DFT results

Crystal  Symmetry  System  Theory  Remark  Result
Bi₂LaPd₈  Immm  -  r2SCAN  -  Fermi-level density of states g(EF) in the presence of SOC 0.41 per eV per atom
2D heterostructure MoTeSe/WTe₂  -  -  r²SCAN+rVV10  -  interlayer binding energy per unit area 17.6 meV Å⁻²; interlayer separation 3.68 Å; interlayer dipole step 0.126 eV
In₂S₅Zn₂  R3m  -  r²SCAN+rVV10  -  ρ_calc 4.41 g/cm3; decomposition energy (negative if stable) 86 meV atom⁻¹; E_coh per atom 3.45 eV/atom
MnS₆Ti₂  C2/m  -  r²SCAN+rVV10  -  elastic constant C11 43.2 GPa; elastic constant C12 19.0 GPa; elastic constant C13 43.4 GPa; elastic constant C22 141 GPa; elastic constant C23 20.3 GPa; elastic constant C33 65.9 GPa
La₅Pb₃(101̄0) surface  P6₃/mcm  Pb termination above La  r2SCAN  -  La magnetic moment (topmost sites, within atomic spheres) 0.38 μB
Fe₂PdRh  P4/mmm  -  r2SCAN  -  bare plasma frequency ωpl 5.81 eV; root-mean-square Fermi velocity 5.91 ×10⁵ m/s; electrical resistivity times electron MFP 11.2 ×10⁻¹⁶ Ω m²; min. plasma freq. 5.77 eV; maximum plasma energy ħω_p 5.89 eV; resistivity scaling figure of merit ρλ for the best axis 10.2 ×10⁻¹⁶ Ω m²
La₃N₆Ti₂  I4/mmm  -  r2SCAN  -  ε2 at 0.5 eV excluding the intraband (Drude) term 3.8; ε2 at 0.75 eV excluding the intraband (Drude) term 1.0; ε2 at 1 eV excluding the intraband (Drude) term 3.7; ε2 at 1.25 eV excluding the intraband (Drude) term 1.3; ε2 at 1.5 eV excluding the intraband (Drude) term 1.0; ε2 at 2 eV excluding the intraband (Drude) term 5.5
amorphous zirconium-oxygen (33.3 at.% Zr and 66.7 at.% O)  -  holes trapped by the film itself, mean of the individual site values  HSE06  this method failed its lab check; a learned potential made the glass  effective U for charge state +1 -0.79 eV
F₅MnSr  C2/c  -  r²SCAN+U  elastically unstable  elastic constant C46 -2.2 GPa
Cr7Ge  Pm-3  -  HSE06  without LO-TO splitting  highest Γ-point phonon frequency 337 cm⁻¹
MgAl2O4 spinel  Fd-3m  Be on Al's site, in the growth that favours it most  r²SCAN with HSE06 band edges  -  defect formation energy with EF halfway between the VBM and CBM 1.37 eV
SSe₂Zr  P2₁/m  T/K = 600  r²SCAN+rVV10  -  median vg (heat carriers, highest-κ direction) 2.1 km s⁻¹; median heat-carrier lifetime in the most thermally conductive direction 9.0 ps
Mg₃RuY  P2₁/m  -  r2SCAN  elastically unstable  elastic constant C46 6.6 GPa
BeCd₄Se₅  I4̄  -  r2SCAN  -  ρ_calc 5.46 g/cm3; decomposition energy (negative if stable) 19 meV atom⁻¹; E_coh per atom 2.85 eV/atom
AuF₆Ru  R3̄m  -  r2SCAN  -  a 7.146 Å; lattice parameter c 7.184 Å; ρ_calc 6.460 g/cm3; mean nearest-neighbor separation 1.967 Å
Mg₆SrY  Amm2  -  r2SCAN  -  mean Bader basin volume V_Bader of Sr 22.1 Å^3; mean Bader basin volume V_Bader of Y 24.2 Å^3; mean Bader basin volume V_Bader of Mg 28.5 Å^3
Ti4Sn2BN  P-3m1  -  r2SCAN  -  closest Ti–N contact distance 2.12 Å; closest Ti–B contact distance 2.19 Å; closest Ti–Sn contact distance 2.96 Å
Cl₂SiY₂  P3̄m1  T/K = 600  r²SCAN+rVV10  -  lattice thermal conductivity along the a axis 5.2 W/mK; lattice thermal conductivity along the b axis 5.2 W/mK; c-axis phonon thermal conductivity kph 0.64 W/mK
CCuS₂Sb₂  P3m1  -  PBEsol+DMFT  -  largest paramagnetic-state d-shell local moment at long times 0.020 μB; largest instantaneous d-shell magnetic moment 0.456 μB; quasiparticle mass enhancement 1.009
Bi₃SbTe₆  Cm  -  HSE06+D3(BJ)  -  calculated VBM–CBM gap 0.59 eV
Cmcm TlI(001) on P21/c Ag2SiS3(001)  -  -  r²SCAN+rVV10 with HSE06 band edges  -  band offset VBM(TlI) − VBM(Ag₂SiS₃) 0.0688 eV; band offset CBM(TlI) − CBM(Ag₂SiS₃) -0.189 eV
AlHf₃N  Cmcm  Si at the Al position (SiAl), site fraction 1/6  r2SCAN  -  energy of substitution -0.80 eV
holmium nickel oxide perovskite  Pnma  -  r²SCAN+U  -  closest Ni–O contact distance 1.92 Å; closest Ho–O contact distance 2.23 Å
TiRhAs  F-43m  -  r2SCAN  -  1D u_rms(Ti) at 298 K 0.066 Å; 1D u_rms(Rh) at 298 K 0.066 Å; 1D u_rms(As) at 298 K 0.067 Å